When MnAl5 (P-62m) is calculated with r²SCAN, the volume of the conventional unit cell is 89.28 Å³ and the number of atoms in the cell is 6.
When CdIn2SiO6 (R3) is calculated with optB88-vdW, the unit cell volume (hexagonal axes, 30 atoms) is 358.4 Å³ and the volume per atom is 11.95 Å³.
When CrFeO3 (R3c) is calculated with rigid-ion Morse (force field), the unit cell volume (hexagonal axes, 30 atoms) is 290.0 Å³ and the volume per atom is 9.668 Å³.
When Ga3BAs4 (P-43m, cubic) is calculated with PET-OMAD-S (machine-learned potential), the cell volume V is 161.0 Å³ and the number of atoms in the cell is 8.
We ran PET-OMAD-S+D3(BJ) (machine-learned potential) on the lead cadmium iodide Pb2CdI6 (P-31m, trigonal) and found that its unit cell volume (Z = 1) is 326.2 Å³ and its volume per atom is 36.25 Å³.
We ran PET-OMat-S (machine-learned potential) on HfSnO4 (P4/mmm) and found that its volume of the unit cell is 66.83 Å³ and its number of formula units Z is 1.
When B1 CdTe is calculated with GGA-PBEsol, the conventional cell volume (Z = 4) is 216.8 Å³.
We ran PET-OMat-S (machine-learned potential) on FePt2Pd (Pmmm) and found that its volume of the conventional unit cell (Z = 1) is 56.88 Å³ and its volume per atom is 14.22 Å³.